Simulation summary

Formula  Symmetry  Case  Functional  Result
Ca2La3Te6Y  C2/m  -  r2SCAN+rVV10  D(E_F) with spin-orbit interaction 0.50 per eV per atom
AlGa3Hf4  Pmm2  -  DFT-r2SCAN  cell volume per atom 18.6 Å³/atom
Tb2Tl  Pmmn  -  DFT-r2SCAN  5d-projected local density of states at the Fermi level per eV per terbium atom 0.55; 6s-projected local density of states at the Fermi level per eV per thallium atom 0.007; 6p-projected local density of states at the Fermi level per eV per thallium atom 0.18
FeCoIr2  I-4m2  -  DFT-r2SCAN  local magnetic moment on Fe 3.02 μ_B; local magnetic moment on Co 1.78 μ_B
CaIrNiP2  I-4m2  -  DFT-r2SCAN  real permittivity ε′ at 633 nm 1.5; imaginary part of the dielectric function at 633 nm 14
BaHf0.75Ti0.25O3/KNbO3 interface, strained to LaAl0.25Lu0.75O3 (001)  -  -  a dielectric-dependent hybrid with spin–orbit coupling  VBO (BaHf0.75Ti0.25O3 relative to KNbO3) -0.571 eV; calculated band gap of BaHf0.75Ti0.25O3 4.488 eV; calculated band gap of KNbO3 2.728 eV
CoCu5  C2/m  on the lattice of CoNi5  OFR2  net magnetic moment μ 0.24 Bohr magnetons per atom
MnS4V  P2/m  -  r2SCAN+rVV10  modulus of rigidity 25.7 GPa; tensile modulus 64.1 GPa; lateral contraction ratio ν 0.25; volumetric mass density 3.61 g/cc; K 32.1 GPa; elastic anisotropy index Aᵁ 3.4